DFT results

Task: estimate the r2SCAN+rVV10 result for tetragonal CoInIrS₄ (space group P4₁22).
Answer: ΔEf -0.60 eV atom⁻¹

Q: What does LDA give for Ba2LaAsO6 (space group Fm-3m) (remark: doubtful: it includes the strain energy of another functional's geometry)?
A: The ΔEf is -2.86 eV atom⁻¹.

Task: estimate the r²SCAN result for tetragonal Fe₂GaMoN (space group P4/mmm).
Answer: magnetic moment per atom 0.81 μ_B/atom

Task: estimate the PET-OMat-S (machine-learned potential) result for tetragonal CeNi₂P₂ (space group I4/mmm) (-1.6% equibiaxial strain in (100)).
Answer: atomic volume 14.3 Å³/atom

Task: estimate the MACE-MPA-0 (machine-learned potential) result for hexagonal Ca₃Ga₃Ge₂Pd (space group P6̄2m).
Answer: ΔEf -0.64 eV atom⁻¹

Q: What does r²SCAN give for orthorhombic BiLa₃O₇ (space group Cmcm)?
A: The elastic tensor component C11 is 234 GPa, the elastic tensor component C12 is 88.0 GPa, the elastic tensor component C13 is 112 GPa, the elastic tensor component C22 is 166 GPa, the elastic tensor component C23 is 52.8 GPa and the elastic tensor component C33 is 213 GPa.

Task: estimate the LDA result for tetragonal CuFeSe₂ (space group P4̄2m).
Answer: spin magnetic moment of Fe 2.14 μB

Task: estimate the DD-RSH-CAM result for Al_Mg in orthorhombic CdMg₂S₃ (space group Fdd2) (8a site at (0, 0, 0)).
Answer: (1+/0) charge transition level above the VBM 4.40 eV and (1+/0) charge transition level below the CBM 0.07 eV